compound & symmetry & case & functional & remark & result \\
\hline
CCaN$_{2}$ & R$\bar{3}$m & oxygen substituting for nitrogen & r²SCAN with HSE06 band edges & further charges may be stable & zero phonon line (hole capture at charge 0) 2.96 eV; classical barrier to nonradiative capture (hole capture at charge 0) 0.02 eV \\
BaTe3 & P-421m & Br on Te's site, site 4e at 0.2 0.7 0.5 & r²SCAN+rVV10 with HSE06 band edges & - & zero phonon line (hole capture at charge 0) 0.88 eV; relaxation energy (hole capture at charge 0) 0.42 eV; mean phonon energy (hole capture at charge 0) 8 meV; lower bound on the Huang Rhys factor (hole capture at charge 0) 53.8; classical barrier to nonradiative capture (hole capture at charge 0) 0.13 eV; emission peak if radiative (hole capture at charge 0) 0.46 eV \\
perovskite HfS$_{3}$Sr & - & sulfur self-interstitial & r²SCAN with HSE06 band edges & further charges may be stable & zero phonon line (electron capture at charge +2) 1.50 eV; relaxation energy (electron capture at charge +2) 1.54 eV \\
Ba$_{2}$InSbSe$_{5}$ & Cmc2$_{1}$ & fluorine substituting for selenium, 4a position with (x, y, z) = (0, 0.28, 0.03) & r²SCAN+rVV10 with HSE06 band edges & By its imaginary polar vibration the perfect crystal would distort at 0 K, and these numbers are for the undistorted form & zero phonon line (hole capture at charge 0) 1.24 eV; relaxation energy (hole capture at charge 0) 0.93 eV; mean phonon energy (hole capture at charge 0) 14 meV; lower bound on the Huang Rhys factor (hole capture at charge 0) 65.8; classical barrier to nonradiative capture (hole capture at charge 0) 0.03 eV \\